First-principles data

Stillinger-Weber (force field) gives CdHgSTe (space group P3m1) (+1.5% biaxial strain in the (11-20) plane, other dimensions held) (remark: without LO-TO splitting) a top zone-centre optical mode of 340 1/cm. r2SCAN with HSE06's shift predicts that amorphous Sb8Te74Se18 (remark: a learned potential made the glass) has an index of refraction at 1550 nm of 4.761. r²SCAN gives orthorhombic ScPd5Pt6 (space group Immm) an elastic stiffness C44 of 84.9 GPa, an elastic stiffness C55 of 112 GPa and an elastic stiffness C66 of 81.8 GPa. HSE predicts that cubic K3BiTe3 (space group P2_13) has a calculated direct gap E_g^dir of 2.17 eV, a calculated band gap with SOC of 1.68 eV and a calculated lowest direct bandgap including spin-orbit interaction of 1.75 eV. r²SCAN gives monoclinic samarium oxymolybdate a ⟨q_Bader⟩(Sm) of 2.24 e, a ⟨q_Bader⟩(Mo) of 2.80 e and a ⟨q_Bader⟩(O) of -1.21 e. r2SCAN with HSE06 band edges predicts that oxygen on the phosphorus site in tetragonal MgHgSi2P4 (space group I-4) (remark: further charges may be stable) has a (+/−) transition level above the valence band of 1.33 eV and a (+/−) transition level below the conduction band of 0.86 eV. HSE predicts that Ce2OsRhAs2O2 (space group P-4m2) has a maximum absolute local magnetic moment on Ce (atomic-sphere integration) of 0.92 Bohr magnetons. r2SCAN with HSE06 band edges gives Be on B's site in Sr2Ca(BO3)2 (space group R-3m) (remark: further charges may be stable; The perfect crystal gains by a distortion that a defect or a carrier set off in another calculation, so it is probably unstable at 0 K, and these numbers are for the undistorted form) a zero-phonon energy for electron capture at a centre of charge 0 of 3.92 eV, a Franck–Condon shift for electron capture at charge 0 of 1.54 eV, a mean phonon energy of the q → q − 1 electron-capture transition with q = 0 of 66 meV, a lower-bound Huang-Rhys factor for capture of an electron by the defect with charge 0 of 23.5, a classical barrier for nonradiative electron capture in the 0 charge state of 0.91 eV and a vertical emission energy for radiative electron capture by the 0 state of 2.37 eV. r²SCAN predicts that SrLa2Rh (space group R3m) has a Drude plasma energy ħΩ_p of 1.49 eV, a Fermi velocity v_F (rms) of 2.49 ×10⁵ m/s, a bulk resistivity × electron mean free path of 59.4 ×10⁻¹⁶ Ω m², a min. plasma freq. of 1.26 eV, a maximum Drude plasma frequency of 1.59 eV and a ρλ product along the best axis of 54.0 ×10⁻¹⁶ Ω m². r²SCAN predicts that hexagonal Gd5Ru19P12 (space group P-62m) has an atomic volume of 15 Å3/atom. r²SCAN predicts that orthorhombic Sr3Mg4Ag4 (space group Immm) has an elastic stiffness C44 of 13.3 GPa, an elastic stiffness C55 of 14.0 GPa and an elastic stiffness C66 of 30.5 GPa. HSE gives an oxygen vacancy in monoclinic K3Cd2SbO6 (space group C2/m) (site 4i at 0.27 0 0.69) (remark: further charges may be stable) a (2+/+) double donor level above the valence band of 2.04 eV, a (2+/+) double donor level below the conduction band of 1.28 eV, a (+/0) donor level above the valence band of 2.26 eV and a (+/0) donor level below the conduction band of 1.07 eV. r2SCAN shifted to the HSE06 gap predicts that rhombohedral LiLuSe2 (space group R-3m) has a refractive index in the long-wavelength limit of 2.46, an ion-clamped dielectric constant of 6.06, an index of refraction at 589 nm of 2.61, a long-wavelength birefringence of 0.109, a birefringence (λ = 589 nm) of 0.148 and an E_onset (direct absorption, α = 1/μm) of 3.88 eV. r²SCAN predicts that hexagonal LaPt3Zn2 (space group P6/mmm) has a ⟨q_Bader⟩(La) of 1.71 e, a ⟨q_Bader⟩(Pt) of -0.85 e and a ⟨q_Bader⟩(Zn) of 0.41 e. PBEsol+U predicts that LiTaF6 (space group C2/m) (remark: doubtful) has a hole effective mass (harmonic mean over directions) of 3.932 m0. r²SCAN predicts that orthorhombic Ta3CSb (space group Cmcm) has a modulus of rigidity of 76.7 GPa, a modulus of elasticity of 202 GPa, a Poisson's ratio (μ) of 0.31, a D_calc of 13.9 g/cm³, an incompressibility K of 168 GPa and an A^U of 1.0. r²SCAN predicts that monoclinic Sr3Al2Si4 (space group C2/m) has an elastic stiffness C44 of 41.9 GPa, an elastic stiffness C55 of 41.3 GPa, an elastic stiffness C66 of 41.4 GPa, an elastic stiffness C15 of -13.8 GPa, an elastic stiffness C25 of -13.5 GPa and an elastic stiffness C35 of -14.1 GPa. r2SCAN+rVV10 gives a neutral zinc vacancy in stannite-type Cu2ZnSiTe4 (Zn-rich) an unrelaxed defect formation energy of 1.32 eV and a ΔM_net of 0.0 Bohr magnetons. r²SCAN gives rhombohedral Mg13Ir3 (11-20) (space group R-3c) (terminated by a half layer of Mg, with 2 Mg beneath) an azimuthally averaged tensile surface stress of 0.8 N/m. r²SCAN predicts that BaAg2AuZn (space group Imm2) has a Zn quadrupolar coupling magnitude of 4.25 MHz and a position of the highest-frequency peak in the zinc NQR spectrum of 1.17 MHz. r2SCAN+U predicts that orthorhombic ZnGaCrO4 (space group Imma) has a mean on-site force constant Φ_ii of Zn of 170 N/m, a mean on-site force constant Φ_ii of Ga of 284 N/m, a mean on-site force constant Φ_ii of Cr of 392 N/m and a mean on-site force constant Φ_ii of O of 240 N/m. r²SCAN predicts that cubic IrPSe (space group P2_13) has a hole effective mass (harmonic mean over directions) of 0.482 m0. r²SCAN gives tetragonal CsAg2AsO4 (space group I-42m) an E above hull of 5 meV/atom, an atomization energy per atom of 3.70 eV per atom and a D_calc of 6.02 g/cm³. r2SCAN with HSE06 band edges gives Sb3Pt/ZrO2 (remark: a learned potential made the glass; doubtful) a p-type barrier height of 3.23 eV. r²SCAN gives BaSbO2Cl (space group Cmcm) a m_h* along a of 1.9 m0, a m_h* (∥ c) of 2.5 m0 and a hole effective mass along the b axis of 22 m0. r²SCAN predicts that Nb4AlGeC2 (space group P-6m2) has a density of states at the Fermi level of 0.30 per eV per atom. r²SCAN gives tetragonal Hf4NiRh (space group I422) an atomic volume of 18 Å3/atom. r²SCAN predicts that orthorhombic BaCuAlP2 (space group Cmme) has an electric field gradient V_zz at P of -1.67 ×10²¹ V/m² and an asymmetry parameter of the electric field gradient at P of 0.56. r2SCAN+rVV10 gives Ta(110) on MgTiO3(0001) (ilmenite structure) (remark: this method failed a lab check: a work of adhesion's change between two substrates) a work of separation (WoS) of 1.93 J m⁻², an adhesion energy W_ad (capped at twice the metal's surface energy) of 1.93 J m⁻² and an angle of contact of 109 degrees. r²SCAN gives orthorhombic PbLuCuSe3 (space group Cmcm) a Cu–Se nearest-neighbor distance of 2.43 Å, a Lu–Se nearest-neighbor distance of 2.81 Å and a Pb–Se nearest-neighbor distance of 3.14 Å. r²SCAN gives monoclinic LaCuTeS (space group P2_1/c) an electric field gradient V_zz at La of -9.04 ×10²¹ V/m², an asymmetry parameter of the electric field gradient at La of 0.41, a La quadrupolar coupling magnitude of 45.0 MHz, a position of the highest-frequency peak in the lanthanum NQR spectrum of 9.48 MHz, an electric field gradient V_zz at Cu of -1.74 ×10²¹ V/m² and an asymmetry parameter of the electric field gradient at Cu of 0.46. HSE gives KNa2NiO2 (space group P21/c) a calculated bandgap energy of 3.1 eV.